Simulation summary

C16H16CuN2S4 in P21/c, no. 14
functional: r²SCAN+rVV10
nearest neighbours (H–C): 1.08 Å
nearest neighbours (N–C): 1.33 Å
nearest neighbours (C–C): 1.39 Å
nearest neighbours (C–S): 1.72 Å
nearest neighbours (Cu–S): 2.28 Å

CuAu(101) in contact with MoC(10−11)
functional: r²SCAN+rVV10
work of separation: 2.95 J/m²
work of adhesion (at most twice the metal's surface energy): 2.81 J/m²
contact angle: 0 degrees
spacing: 2.20 Å

Mg2Te3 in C2/c, no. 15, 300 K
functional: r²SCAN+rVV10
frequency below which heat is carried (50%): 35 cm-1
frequency below which heat is carried (90%): 96 cm-1

La3CoGaS7 in P63
functional: r2SCAN
quadrupole coupling size (Co): 94.7 MHz
highest NQR line (Co): 19.9 MHz
field gradient Vzz (Ga): -0.69 ×10²¹ V/m²
field gradient's asymmetry (Ga): 0.16
quadrupole coupling size (Ga): 2.84 MHz
highest NQR line (Ga): 1.43 MHz

Zn2SnO4 in P4122, N on O's site, site 8d at 0.26 0.48 0.99
functional: r²SCAN with HSE06 band edges
emission width at 300 K (hole capture at charge -1): 0.48 eV

Sr4Au3In in Pmm2, no. 25
functional: r2SCAN
energy of formation: -0.72 eV/atom

anatase (TiO2), electrons as charge carriers
functional: HSE06 + spin-orbit coupling
Seebeck coefficient at 300 K (doping 1e+18 per cm³): -475 μV/K
Seebeck coefficient at 300 K (doping 1e+19 per cm³): -280 μV/K
Seebeck coefficient at 300 K (doping 1e+20 per cm³): -111 μV/K
Seebeck coefficient at 300 K (doping 1e+21 per cm³): -28 μV/K

Ti2WZn in Fm-3m, no. 225
functional: PET-OMat-S (machine-learned potential)
volume: 15.8 Å³/atom